Electrons in Ba4SrF10 (I4/m) was studied in r²SCAN+SOC, where its Seebeck coefficient at 300 K (doping 1e+18 per cm³) equals -409 μV/K, its Seebeck coefficient at 300 K (doping 1e+19 per cm³) equals -218 μV/K, its Seebeck coefficient at 300 K (doping 1e+20 per cm³) equals -72 μV/K and its Seebeck coefficient at 300 K (doping 1e+21 per cm³) equals -27 μV/K.
Within r²SCAN+SOC, p-type transport in rhombohedral HfNb3O6 (No. 148) (remark: The undoped crystal's own electrons and holes change the coefficient by 10 μV/K or more up to 10¹⁸ per cm³ at 900 K, and the second set's often at heavier doping and lower temperature too. Those values hang on the gap, and on giving electrons and holes the same relaxation time. r2SCAN usually makes a gap too narrow. HSE06 gives these bands a gap of 2.00 eV) is found to have a Seebeck coefficient at 300 K (doping 1e+18 per cm³) of 631 μV/K, a Seebeck coefficient at 300 K (doping 1e+19 per cm³) of 434 μV/K, a Seebeck coefficient at 300 K (doping 1e+20 per cm³) of 240 μV/K and a Seebeck coefficient at 300 K (doping 1e+21 per cm³) of 77 μV/K.
Within HSE06+SOC, holes in WN2 (Fd-3m) is found to have a Seebeck coefficient at 300 K (doping 1e+18 per cm³) of 630 μV/K, a Seebeck coefficient at 300 K (doping 1e+19 per cm³) of 431 μV/K, a Seebeck coefficient at 300 K (doping 1e+20 per cm³) of 234 μV/K and a Seebeck coefficient at 300 K (doping 1e+21 per cm³) of 57 μV/K.
Conduction electrons in monoclinic BaBiO3 (No. 12) was studied in r²SCAN+SOC (remark: The undoped crystal's own electrons and holes change the coefficient by 10 μV/K or more up to 10¹⁸ per cm³ at 300 K, up to 10¹⁹ at 600 K and up to 10²⁰ at 900 K, and the second set's often at heavier doping and lower temperature too. Those values hang on the gap, and on giving electrons and holes the same relaxation time. r2SCAN usually makes a gap too narrow. HSE06 gives these bands a gap of 0.59 eV), where its Seebeck coefficient at 300 K (doping 1e+18 per cm³) equals -320 μV/K, its Seebeck coefficient at 300 K (doping 1e+19 per cm³) equals -191 μV/K and its Seebeck coefficient at 300 K (doping 1e+20 per cm³) equals -71 μV/K.
Conduction electrons in monoclinic Mg3ZnO4 (No. 8) was studied in HSE06+SOC, where its Seebeck coefficient at 300 K (doping 1e+18 per cm³) equals -355 μV/K, its Seebeck coefficient at 300 K (doping 1e+19 per cm³) equals -170 μV/K and its Seebeck coefficient at 300 K (doping 1e+20 per cm³) equals -48 μV/K.
Conduction electrons in tetragonal MgHg2CdSe4 (No. 121) was studied in r²SCAN+SOC (remark: The undoped crystal's own electrons and holes change the coefficient by 10 μV/K or more up to 10¹⁸ per cm³ at 900 K, and the second set's often at heavier doping and lower temperature too. Those values hang on the gap, and on giving electrons and holes the same relaxation time. r2SCAN usually makes a gap too narrow. HSE06 gives these bands a gap of 1.03 eV), where its Seebeck coefficient at 300 K (doping 1e+18 per cm³) equals -180 μV/K and its Seebeck coefficient at 300 K (doping 1e+19 per cm³) equals -59 μV/K.
Within r²SCAN+SOC, holes in HoMgIn (P-62m) (remark: The undoped crystal's own electrons and holes change the coefficient by 10 μV/K or more up to 10²⁰ per cm³ at 300 K, up to 10²¹ at 600 K and up to 10²¹ at 900 K, and the second set's often at heavier doping and lower temperature too. Those values, of which some even have their sign reversed, hang on the overlap, and on giving electrons and holes the same relaxation time. r2SCAN can close a real gap. In the DFT code and without spin-orbit coupling, HSE06 gives these bands no gap) is found to have a Seebeck coefficient at 300 K (doping 1e+18 per cm³) of -14 μV/K, a Seebeck coefficient at 300 K (doping 1e+19 per cm³) of -14 μV/K, a Seebeck coefficient at 300 K (doping 1e+20 per cm³) of -14 μV/K and a Seebeck coefficient at 300 K (doping 1e+21 per cm³) of 20 μV/K.
P-type transport in orthorhombic K2AgTaS4 (No. 70) was studied in HSE06+SOC, where its Seebeck coefficient at 300 K (doping 1e+18 per cm³) equals 600 μV/K, its Seebeck coefficient at 300 K (doping 1e+19 per cm³) equals 403 μV/K, its Seebeck coefficient at 300 K (doping 1e+20 per cm³) equals 212 μV/K and its Seebeck coefficient at 300 K (doping 1e+21 per cm³) equals 70 μV/K.
Electrons in Cu2ZrSe2S (C2/m) was studied in r²SCAN+SOC (remark: The undoped crystal's own electrons and holes change the coefficient by 10 μV/K or more up to 10¹⁸ per cm³ at 600 K and up to 10¹⁹ at 900 K, and the second set's often at heavier doping and lower temperature too. Those values hang on the gap, and on giving electrons and holes the same relaxation time. r2SCAN usually makes a gap too narrow), where its Seebeck coefficient at 300 K (doping 1e+18 per cm³) equals -517 μV/K, its Seebeck coefficient at 300 K (doping 1e+19 per cm³) equals -321 μV/K, its Seebeck coefficient at 300 K (doping 1e+20 per cm³) equals -146 μV/K and its Seebeck coefficient at 300 K (doping 1e+21 per cm³) equals -21 μV/K.
Electrons in Cu2HgSiTe3S (Cm) was studied in HSE06+SOC, where its Seebeck coefficient at 300 K (doping 1e+18 per cm³) equals -290 μV/K, its Seebeck coefficient at 300 K (doping 1e+19 per cm³) equals -123 μV/K and its Seebeck coefficient at 300 K (doping 1e+20 per cm³) equals -45 μV/K.
Within r²SCAN+SOC, electrons in PtSiSb (Pbca) (remark: The undoped crystal's own electrons and holes change the coefficient by 10 μV/K or more up to 10¹⁸ per cm³ at 300 K, up to 10²⁰ at 600 K and up to 10²⁰ at 900 K, and the second set's often at heavier doping and lower temperature too. Those values, of which some even have their sign reversed, hang on the gap, and on giving electrons and holes the same relaxation time. HSE06 gives these bands a gap of 0.40 eV) is found to have a Seebeck coefficient at 300 K (doping 1e+18 per cm³) of -275 μV/K, a Seebeck coefficient at 300 K (doping 1e+19 per cm³) of -296 μV/K, a Seebeck coefficient at 300 K (doping 1e+20 per cm³) of -114 μV/K and a Seebeck coefficient at 300 K (doping 1e+21 per cm³) of -54 μV/K.
Within r²SCAN+SOC, p-type transport in monoclinic C7H5KOS (No. 15) (remark: The holes are so heavy that they may hop rather than move in bands, which the calculation assumes) is found to have a Seebeck coefficient at 300 K (doping 1e+18 per cm³) of 763 μV/K, a Seebeck coefficient at 300 K (doping 1e+19 per cm³) of 564 μV/K, a Seebeck coefficient at 300 K (doping 1e+20 per cm³) of 365 μV/K and a Seebeck coefficient at 300 K (doping 1e+21 per cm³) of 160 μV/K.
Within HSE06+SOC, p-type transport in orthorhombic Na2AuSb (No. 63) is found to have a Seebeck coefficient at 300 K (doping 1e+18 per cm³) of 472 μV/K, a Seebeck coefficient at 300 K (doping 1e+19 per cm³) of 292 μV/K, a Seebeck coefficient at 300 K (doping 1e+20 per cm³) of 150 μV/K and a Seebeck coefficient at 300 K (doping 1e+21 per cm³) of 45 μV/K.
Within r²SCAN+SOC, conduction electrons in cubic K2S (No. 225) is found to have a Seebeck coefficient at 300 K (doping 1e+18 per cm³) of -368 μV/K, a Seebeck coefficient at 300 K (doping 1e+19 per cm³) of -181 μV/K and a Seebeck coefficient at 300 K (doping 1e+20 per cm³) of -53 μV/K.
Holes in AgGe2BO6 (C2/c) was studied in r²SCAN+SOC (remark: The holes are so heavy that they may hop rather than move in bands, which the calculation assumes), where its Seebeck coefficient at 300 K (doping 1e+18 per cm³) equals 812 μV/K, its Seebeck coefficient at 300 K (doping 1e+19 per cm³) equals 614 μV/K, its Seebeck coefficient at 300 K (doping 1e+20 per cm³) equals 415 μV/K and its Seebeck coefficient at 300 K (doping 1e+21 per cm³) equals 214 μV/K.
Conduction electrons in langasite-type La3Zn3Ge2SbO14 was studied in HSE06+SOC, where its Seebeck coefficient at 300 K (doping 1e+18 per cm³) equals -390 μV/K, its Seebeck coefficient at 300 K (doping 1e+19 per cm³) equals -200 μV/K and its Seebeck coefficient at 300 K (doping 1e+20 per cm³) equals -62 μV/K.
P-type transport in rock-salt HfC (No. 225) was studied in r²SCAN+SOC (remark: The undoped crystal's own electrons and holes change the coefficient by 10 μV/K or more up to 10²¹ per cm³ at 300 K, up to 10²¹ at 600 K and up to 10²¹ at 900 K, and the second set's often at heavier doping and lower temperature too. Those values, of which some even have their sign reversed, hang on the overlap, and on giving electrons and holes the same relaxation time. r2SCAN can close a real gap. HSE06 gives these bands no gap), where its Seebeck coefficient at 300 K (doping 1e+18 per cm³) equals -11 μV/K, its Seebeck coefficient at 300 K (doping 1e+19 per cm³) equals -11 μV/K, its Seebeck coefficient at 300 K (doping 1e+20 per cm³) equals -11 μV/K and its Seebeck coefficient at 300 K (doping 1e+21 per cm³) equals -6 μV/K.
Within r²SCAN+SOC, holes in AlN (F-43m) is found to have a Seebeck coefficient at 300 K (doping 1e+18 per cm³) of 742 μV/K, a Seebeck coefficient at 300 K (doping 1e+19 per cm³) of 543 μV/K, a Seebeck coefficient at 300 K (doping 1e+20 per cm³) of 346 μV/K and a Seebeck coefficient at 300 K (doping 1e+21 per cm³) of 156 μV/K.
P-type transport in trigonal BaSr2Bi2 (No. 164) was studied in HSE06+SOC, where its Seebeck coefficient at 300 K (doping 1e+18 per cm³) equals 441 μV/K, its Seebeck coefficient at 300 K (doping 1e+19 per cm³) equals 252 μV/K and its Seebeck coefficient at 300 K (doping 1e+20 per cm³) equals 102 μV/K.
Within r²SCAN+SOC, p-type transport in tetragonal Ag2BeSiS4 (No. 82) is found to have a Seebeck coefficient at 300 K (doping 1e+18 per cm³) of 650 μV/K, a Seebeck coefficient at 300 K (doping 1e+19 per cm³) of 453 μV/K, a Seebeck coefficient at 300 K (doping 1e+20 per cm³) of 265 μV/K and a Seebeck coefficient at 300 K (doping 1e+21 per cm³) of 124 μV/K.
Within r²SCAN+SOC, conduction electrons in hexagonal ZnTe (No. 181) (remark: The undoped crystal's own electrons and holes change the coefficient by 10 μV/K or more up to 10¹⁸ per cm³ at 900 K, and the second set's often at heavier doping and lower temperature too. Those values hang on the gap, and on giving electrons and holes the same relaxation time. r2SCAN usually makes a gap too narrow. HSE06 gives these bands a gap of 1.28 eV) is found to have a Seebeck coefficient at 300 K (doping 1e+18 per cm³) of -385 μV/K, a Seebeck coefficient at 300 K (doping 1e+19 per cm³) of -203 μV/K and a Seebeck coefficient at 300 K (doping 1e+20 per cm³) of -68 μV/K.
Electrons in normal spinel Mg2TiO4 (Fd-3m) was studied in HSE06+SOC (remark: The electrons are so heavy that they may hop rather than move in bands, which the calculation assumes), where its Seebeck coefficient at 300 K (doping 1e+18 per cm³) equals -818 μV/K, its Seebeck coefficient at 300 K (doping 1e+19 per cm³) equals -620 μV/K, its Seebeck coefficient at 300 K (doping 1e+20 per cm³) equals -423 μV/K and its Seebeck coefficient at 300 K (doping 1e+21 per cm³) equals -240 μV/K.
Within HSE06+SOC, p-type transport in triclinic Na3BiO(OH)4·2H2O (No. 2) (remark: The holes are so heavy that they may hop rather than move in bands, which the calculation assumes) is found to have a Seebeck coefficient at 300 K (doping 1e+18 per cm³) of 753 μV/K, a Seebeck coefficient at 300 K (doping 1e+19 per cm³) of 554 μV/K, a Seebeck coefficient at 300 K (doping 1e+20 per cm³) of 355 μV/K and a Seebeck coefficient at 300 K (doping 1e+21 per cm³) of 151 μV/K.
Electrons in Ba3SrS4 (Cmmm) was studied in r²SCAN+SOC, where its Seebeck coefficient at 300 K (doping 1e+18 per cm³) equals -499 μV/K, its Seebeck coefficient at 300 K (doping 1e+19 per cm³) equals -304 μV/K, its Seebeck coefficient at 300 K (doping 1e+20 per cm³) equals -131 μV/K and its Seebeck coefficient at 300 K (doping 1e+21 per cm³) equals -33 μV/K.